Calculated properties

Task: estimate the PET-MAD-S 1.6+D3(BJ) (machine-learned potential) result for BaYTe₂F (P4/mmm).
Answer: volume of the unit cell 157.7 Å³, number of formula units Z 1 and volume per atom 31.54 Å³

Task: estimate the r²SCAN+rVV10 result for W₂Ru₃Pt (P1).
Answer: cell volume V (6 atoms) 87.05 Å³

Task: estimate the r2SCAN result for ordered W₀.₅Mo₁.₅N₃ (P3̄1m).
Answer: conventional cell volume (20 atoms) 224.8 Å³

Q: What does PBEsol give for NaAgO₂ (C2/m)?
A: The cell volume V is 104.0 Å³, the number of formula units Z is 2 and the volume per atom is 12.99 Å³.

Q: What does PBEsol give for CaRh₂Si₂ (I4/mmm)?
A: The volume of the unit cell is 163.2 Å³ and the number of formula units Z is 2.

Q: What does r2SCAN give for Li₇N₂Cl (Cmcm)?
A: The cell volume (Z = 4) is 440.4 Å³.

Q: What does PBEsol give for WMo₂N₃ (P6₃/mmc)?
A: The unit cell volume is 117.9 Å³ and the number of formula units Z is 2.

Task: estimate the r2SCAN result for La2YScO6 (P-6m2).
Answer: unit cell volume (10 atoms) 196.8 Å³

Task: estimate the r2SCAN result for TaNb4Si3 (I4/mcm).
Answer: unit-cell volume (32 atoms) 511.3 Å³

Task: estimate the SevenNet-0 (machine-learned potential) result for Pt₂GeSi (P2₁/m).
Answer: volume of the unit cell 130.2 Å³ and number of formula units Z 2

Task: estimate the PBEsol result for Ra₂ZnSi (P6₃/mmc).
Answer: unit-cell volume 297.4 Å³, number of formula units Z 2 and volume per atom 37.17 Å³

Task: estimate the r2SCAN result for Mn3Pt (Pm-3m) (remark: not the ground state; doubtful).
Answer: conventional cell volume 60.84 Å³ and number of formula units Z 1

Q: What does PET-MAD-S 1.6+D3(BJ) (machine-learned potential) give for In2Sc5N7 (C2/m)?
A: The unit cell volume is 322.8 Å³ and the number of formula units Z is 2.

Q: What does PET-MAD-S 1.6 (machine-learned potential) give for Zn₄SiGe₃N₈ (P1)?
A: The cell volume is 186.4 Å³ and the number of formula units Z is 1.

Q: What does r2SCAN give for TiRhPt₆BeSi (I4mm)?
A: The conventional cell volume (Z = 2) is 291.4 Å³.

Q: What does PBEsol give for TaW3C2 (P63/mmc)?
A: The unit cell volume is 153.1 Å³ and the number of formula units Z is 2.

Task: estimate the r²SCAN+U result for Sr₄La₂Fe₂Ga₂O₁₃ (Cmmm).
Answer: unit cell volume (Z = 2) 616.4 Å³

Task: estimate the GAM result for CuAgHgSnS₄ (I4̄).
Answer: volume of the unit cell 396.6 Å³ and number of atoms in the cell 16

Task: estimate the PBEsol result for ThSiS₄ (I4̄2d).
Answer: volume of the unit cell 556.1 Å³ and number of atoms in the cell 24

Q: What does HSEsol give for Ga₇Al₈PbSb₁₆ (P1)?
A: The cell volume V (32 atoms) is 931.2 Å³ and the volume per atom is 29.10 Å³.

Q: What does rVV10 give for C₅FeSe₅ (C2/c)?
A: The unit cell volume (Z = 4) is 1069 Å³ and the volume per atom is 24.30 Å³.

Task: estimate the LAK result for rutile MgF2 (P42/mnm).
Answer: conventional cell volume 64.31 Å³, number of atoms in the cell 6 and volume per atom 10.72 Å³

Task: estimate the r2SCAN result for AlAsS₄ (I4̄).
Answer: unit cell volume 291.0 Å³ and number of atoms in the cell 12

Task: estimate the r²SCAN+U result for CuBO3 (R-3c).
Answer: volume of the unit cell (hexagonal axes, 30 atoms) 255.0 Å³ and volume per atom 8.500 Å³

Q: What does PBE give for In₃GaN₃As (Amm2)?
A: The unit-cell volume (16 atoms) is 288.7 Å³.

Q: What does r2SCAN give for Mg₄PtAu (P4/mmm)?
A: The unit cell volume is 125.7 Å³ and the number of atoms in the cell is 6.

Q: What does r2SCAN give for FeCoPt₆ (P4/mmm)?
A: The unit cell volume is 116.5 Å³, the number of formula units Z is 1 and the volume per atom is 14.56 Å³.

Task: estimate the PET-OMat-S (machine-learned potential) result for CaHfNi₂ (P4/mmm).
Answer: unit cell volume (4 atoms) 72.31 Å³

Task: estimate the rev-vdW-DF2 result for TiNbAl₆ (C2/m).
Answer: volume of the conventional unit cell 254.7 Å³, number of atoms in the cell 16 and volume per atom 15.92 Å³

Q: What does r²SCAN+D3(BJ) give for HfZr₂STe₅ (Cm)?
A: The volume of the conventional unit cell (18 atoms) is 535.6 Å³.

Task: estimate the r²SCAN+D4 result for Ga₃AlP₂As₂ (R3m).
Answer: cell volume (hexagonal axes) 510.8 Å³, number of formula units Z 3 and volume per atom 21.28 Å³

Q: What does r2SCAN give for Cr4Ru (I4/m)?
A: The unit cell volume is 130.0 Å³, the number of formula units Z is 2 and the volume per atom is 13.00 Å³.